Calculated properties

CaCrNiP<sub>2</sub> [I-4m2] was studied in DFT-r2SCAN, where its resistivity times mean free path along worst axis equals 31.7 ×10⁻¹⁶ Ω m² and its spin polarisation of current equals 95 %.
PuCuIn<sub>5</sub> [P4/mmm] was studied in DFT-r2SCAN, where its resistivity times mean free path along worst axis equals 50.7 ×10⁻¹⁶ Ω m².
Within r2SCAN+rVV10, SrGeP [P4/nmm] is found to have a resistivity times mean free path along worst axis of 42.7 ×10⁻¹⁶ Ω m².
FrPd2Sb [Pmmn] was studied in r2SCAN+rVV10, where its resistivity times mean free path along worst axis equals 143 ×10⁻¹⁶ Ω m².